Calculated properties

crystal, space group, functional, energy of formation [eV per atom]
BaSr2TeO6, R3, HSEsol, -2.5